Simulation summary

Formula; Space group; Method; Computed electronic band gap [eV]
CuNiSb2; P-3m1; HSEsol; 0.0